Calculated properties

Calculations on triclinic LaBiRuO₅ in No. 2 with r2SCAN+rVV10 yield a unit cell volume (Z = 4) of 434.2 Å³.

Calculations on monoclinic PtPdSi₂ in No. 11 with PBE yield a unit cell volume of 123.0 Å³, a number of atoms in the cell of 8 and a volume per atom of 15.38 Å³.

Calculations on orthorhombic BiSbTe in No. 62 with vdW-DF2 yield a unit cell volume (Z = 4) of 481.2 Å³.

With r²SCAN, we obtain for NaZn2GaTe4 in I-4 a unit cell volume of 499.2 Å³ and a number of atoms in the cell of 16.